Calculated properties

r2SCAN+D3(BJ) gives Ga2TeSe [P63mc] a volume of the conventional unit cell of 438.5 Å³ and a number of atoms in the cell of 16.

GGA-PBEsol gives hcp Al [P63/mmc] a volume of the unit cell (2 atoms) of 32.56 Å³.

LDA gives cubic MgMn4Sn [F-43m] a cell volume V of 302.3 Å³, a number of formula units Z of 4 and a volume per atom of 12.60 Å³.

PET-MAD-S 1.6+D3(BJ) (machine-learned potential) gives monoclinic AuCuGa2Te3Se [Cm] a volume of the conventional unit cell of 428.0 Å³, a number of atoms in the cell of 16 and a volume per atom of 26.75 Å³.

r²SCAN gives monoclinic Cs2Pb2STe2 [C2/m] a volume of the unit cell of 624.0 Å³, a number of formula units Z of 2 and a volume per atom of 44.57 Å³.

MACE-MPA-0 (machine-learned potential) predicts that monoclinic Nb2O5 [P2/m] (remark: doubtful) has a cell volume V (Z = 1) of 101.3 Å³ and a volume per atom of 14.47 Å³.

r2SCAN+rVV10 gives rhombohedral HfNbMoS6 [R3] (remark: not the ground state; doubtful) a cell volume V (hexagonal axes) of 552.5 Å³ and a number of atoms in the cell of 27.

PBE+D4 predicts that rhombohedral BaCdF2Cl2 [R-3m] has a volume of the unit cell (hexagonal axes, Z = 3) of 449.9 Å³ and a volume per atom of 24.99 Å³.

r²SCAN predicts that Fr3Ag2F9 [P-3m1] has a unit cell volume of 282.7 Å³ and a number of atoms in the cell of 14.

r²SCAN predicts that orthorhombic Na2HgCl4 [Pbam] has a volume of the unit cell (Z = 2) of 336.3 Å³.

r²SCAN predicts that TiMoMnRu3Ga2 [Cmme] has a unit cell volume of 447.7 Å³, a number of atoms in the cell of 32 and a volume per atom of 13.99 Å³.

r2SCAN+rVV10 gives fcc Ir a cell volume V of 56.95 Å³ and a number of atoms in the cell of 4.

HSE06 gives monoclinic ThVO3N [C2/m] a volume of the unit cell of 347.5 Å³, a number of atoms in the cell of 24 and a volume per atom of 14.48 Å³.

HSE06 gives spinel MnRh2O4 a unit cell volume of 635.0 Å³ and a number of formula units Z of 8.

r²SCAN gives monoclinic Zr3US4Se4 [Pm] a cell volume (12 atoms) of 240.9 Å³.

HISS gives Sr2AsBr [R-3m] a unit cell volume (hexagonal axes) of 398.3 Å³ and a number of atoms in the cell of 12.

r2SCAN+rVV10 gives monoclinic Ca4Au5Ge3 [Cm] a unit cell volume (Z = 2) of 504.2 Å³.

r2SCAN+rVV10 gives Hf2CI2 [P-3m1] a conventional cell volume of 111.2 Å³, a number of formula units Z of 1 and a volume per atom of 22.24 Å³.

GFN1-xTB (tight binding) predicts that hexagonal SiSn [P6_3mc] has a unit-cell volume of 110.0 Å³ and a number of atoms in the cell of 4.

GGA-PBEsol gives cubic DyAuPd4 [F-43m] a volume of the conventional unit cell (24 atoms) of 405.7 Å³.

r2SCAN+SOC predicts that SrAgLiSi2 [I-4m2] has a cell volume V of 201.1 Å³ and a number of formula units Z of 2.

GGA-PBEsol gives tetragonal Hg3SSe2 [I-4m2] a unit-cell volume of 333.8 Å³, a number of atoms in the cell of 12 and a volume per atom of 27.82 Å³.

GGA-PBE predicts that γ-MoC has a cell volume V of 20.80 Å³ and a number of atoms in the cell of 2.

PET-OMat-S (machine-learned potential) gives zircon-type YAsO4 [I41/amd] a unit cell volume of 324.9 Å³ and a number of atoms in the cell of 24.